Compound & Space group & Theory & Result \\
\hline
4H-Au & - & DFT-PBEsol & cell volume V (4 atoms) 67.92 Å³ \\
BaMnH9 & P63/mmc & DFT-r2SCAN & cell volume V (22 atoms) 204.4 Å³; volume per atom 9.290 Å³ \\
Mg2RhH5 & I4mm & DFT-r2SCAN & cell volume V (Z = 2) 143.2 Å³ \\
B$_{4}$GaSc$_{3}$ & Pmmm & DFT-r2SCAN & cell volume V 96.32 Å³; number of formula units Z 1; volume per atom 12.04 Å³ \\
AsHgMg$_{2}$P & P3m1 & DFT-PBE & cell volume V (5 atoms) 106.8 Å³ \\
Ag$_{2}$MnSn & Fm-3m & SevenNet-l3i5 (machine-learned potential) & cell volume V (Z = 4) 300.6 Å³ \\
TaWN2 & Pmm2 & PET-OMat-S (machine-learned potential) & cell volume V (Z = 1) 42.74 Å³; volume per atom 10.68 Å³ \\
F$_{7}$KY$_{2}$ & Cmmm & r2SCAN+D3(BJ) & cell volume V 335.4 Å³; number of formula units Z 2 \\